1. amorphous Si$_{72}$H$_{28}$ (ρ = 2.260 g/cm³): r2SCAN+rVV10 (remark: a learned potential made the glass) vibrational entropy at room temperature 1.98 k_B per atom, zero-point vibrational energy (ZPVE) 102 meV per atom
2. amorphous (BaO)$_{0.34}$(ZrO$_2$)$_{0.08}$(TeO$_2$)$_{0.58}$: r2SCAN+rVV10 (remark: a learned potential made the glass) vibrational entropy at room temperature 3.30 k_B per atom, zero-point vibrational energy (ZPVE) 56.0 meV per atom
3. amorphous (Ta$_2$O$_5$)$_{0.397}$(TiO$_2$)$_{0.529}$(Bi$_2$O$_3$)$_{0.074}$: r2SCAN+rVV10 (remark: a learned potential made the glass) vibrational entropy at room temperature 2.39 k_B per atom, zero-point vibrational energy (ZPVE) 71.0 meV per atom
4. amorphous (GeO$_2$)$_{0.1}$(TeO$_2$)$_{0.9}$: r2SCAN+rVV10 (remark: a learned potential made the glass) vibrational entropy at room temperature 2.84 k_B per atom, zero-point vibrational energy (ZPVE) 62.7 meV per atom
5. amorphous (ZnO)$_{0.889}$(Al$_2$O$_3$)$_{0.111}$: r2SCAN+rVV10 (remark: a learned potential made the glass) vibrational entropy at room temperature 2.59 k_B per atom, zero-point vibrational energy (ZPVE) 65.2 meV per atom
6. amorphous Ti50Zr35Ta15 oxide: r2SCAN+rVV10 (remark: a learned potential made the glass) vibrational entropy at room temperature 2.16 k_B per atom, zero-point vibrational energy (ZPVE) 72.4 meV per atom
7. amorphous Ge$_{35}$Sb$_{25}$S$_{40}$ (at.%): r2SCAN+rVV10 (remark: a learned potential made the glass) vibrational entropy at room temperature 4.34 k_B per atom, zero-point vibrational energy (ZPVE) 32.7 meV per atom
8. amorphous (Al$_2$O$_3$)$_{0.299}$(SiO$_2$)$_{0.494}$(HfO$_2$)$_{0.208}$: r2SCAN+rVV10 (remark: a learned potential made the glass) vibrational entropy at room temperature 1.80 k_B per atom, zero-point vibrational energy (ZPVE) 92.4 meV per atom
9. amorphous (SiO$_2$)$_{0.51}$(CaO)$_{0.49}$: r2SCAN+rVV10 (remark: a learned potential made the glass) vibrational entropy at room temperature 2.07 k_B per atom, zero-point vibrational energy (ZPVE) 85.1 meV per atom
10. amorphous Pb26Al17Bi12Te45 oxide: r2SCAN+rVV10 (remark: a learned potential made the glass) vibrational entropy at room temperature 3.15 k_B per atom, zero-point vibrational energy (ZPVE) 60.0 meV per atom
11. amorphous Ge$_{28}$Sb$_{27}$Te$_{39}$Se$_6$ (at.%): r2SCAN+rVV10 (remark: a learned potential made the glass) vibrational entropy at room temperature 5.59 k_B per atom, zero-point vibrational energy (ZPVE) 20.2 meV per atom
12. amorphous Ge39Sb23S38: r2SCAN+rVV10 (remark: a learned potential made the glass) vibrational entropy at room temperature 4.33 k_B per atom, zero-point vibrational energy (ZPVE) 32.5 meV per atom
13. amorphous Hf62Zr33La5 oxide: r2SCAN+rVV10 (remark: a learned potential made the glass) vibrational entropy at room temperature 2.42 k_B per atom, zero-point vibrational energy (ZPVE) 66.9 meV per atom
14. amorphous Ga$_8$Se$_{62}$S$_{30}$ (at.%): r2SCAN+rVV10 (remark: a learned potential made the glass) vibrational entropy at room temperature 4.81 k_B per atom, zero-point vibrational energy (ZPVE) 30.4 meV per atom
15. amorphous Fe$_{72}$Co$_{14}$B$_{14}$ (at.%): r2SCAN meta-GGA (remark: a learned potential made the glass) vibrational entropy at room temperature 3.13 k_B per atom, zero-point vibrational energy (ZPVE) 45.4 meV per atom
16. amorphous In70Si30 oxide: r2SCAN+rVV10 (remark: a learned potential made the glass) vibrational entropy at room temperature 2.39 k_B per atom, zero-point vibrational energy (ZPVE) 74.7 meV per atom
17. amorphous Si$_{35}$N$_{33}$H$_{21}$C$_{11}$ (ρ = 2.658 g/cm³): r2SCAN+rVV10 (remark: a learned potential made the glass) vibrational entropy at room temperature 1.080 k_B per atom, zero-point vibrational energy (ZPVE) 144 meV per atom
18. amorphous (SnO$_2$)$_{0.47}$(ZnO)$_{0.3}$(ZrO$_2$)$_{0.23}$: r2SCAN+rVV10 (remark: a learned potential made the glass) vibrational entropy at room temperature 2.44 k_B per atom, zero-point vibrational energy (ZPVE) 65.8 meV per atom
19. amorphous Si$_{0.83}$Zr$_{0.17}$O$_{1.556}$N$_{0.296}$: r2SCAN+rVV10 (remark: a learned potential made the glass) vibrational entropy at room temperature 1.70 k_B per atom, zero-point vibrational energy (ZPVE) 99.7 meV per atom
20. amorphous Si65Ca24Al11 oxynitride with 37% N: r2SCAN+rVV10 (remark: a learned potential made the glass) vibrational entropy at room temperature 1.68 k_B per atom, zero-point vibrational energy (ZPVE) 96.5 meV per atom
21. amorphous Si$_{64}$N$_{31}$H$_5$ (ρ = 2.608 g/cm³): r2SCAN+rVV10 (remark: a learned potential made the glass) vibrational entropy at room temperature 1.70 k_B per atom, zero-point vibrational energy (ZPVE) 93.4 meV per atom
22. an amorphous solid of 80.5% In2O3, 16.5% SnO2, 3.1% ZnO by moles: r2SCAN+rVV10 (remark: a learned potential made the glass) vibrational entropy at room temperature 2.68 k_B per atom, zero-point vibrational energy (ZPVE) 60.5 meV per atom
23. amorphous Co$_{60}$Zr$_{15}$P$_{25}$ (at.%): r2SCAN meta-GGA (remark: a learned potential made the glass) vibrational entropy at room temperature 3.36 k_B per atom, zero-point vibrational energy (ZPVE) 41.2 meV per atom
24. amorphous Mo$_{34}$W$_{16}$Si$_{10}$B$_{40}$ (at.%): r2SCAN meta-GGA (remark: a learned potential made the glass) vibrational entropy at room temperature 2.60 k_B per atom, zero-point vibrational energy (ZPVE) 62.8 meV per atom